First-principles data

RbTlI2 in R-3m
functional: TPSS
conventional cell volume (hexagonal axes, 12 atoms): 591.5 Å³
volume per atom: 49.29 Å³

NaRuF6 in C2
functional: SevenNet-0 (machine-learned potential)
volume of the unit cell (Z = 2): 249.7 Å³
volume per atom: 15.61 Å³

CePt2P2 in I4/mmm
functional: PET-OMat-S (machine-learned potential)
volume of the conventional unit cell: 173.7 Å³
number of atoms in the cell: 10

GeSi3O8 in C2
functional: MACE-MPA-0+D3(BJ) (machine-learned potential)
cell volume V (24 atoms): 342.0 Å³
volume per atom: 14.25 Å³

Y6SiTe3Se2 in C2/m
functional: PET-MAD-S 1.6 (machine-learned potential)
conventional cell volume: 646.8 Å³
number of formula units Z: 2

La3CuGe3 in Imm2
functional: r2SCAN
cell volume: 350.6 Å³
number of formula units Z: 2

Ag(BF4)F in P4/n
functional: r2SCAN
conventional cell volume: 176.3 Å³
number of atoms in the cell: 14
volume per atom: 12.59 Å³

Pd8SbSe2 in C2/m
functional: PBEsol
volume of the conventional unit cell: 346.2 Å³
number of formula units Z: 2
volume per atom: 15.73 Å³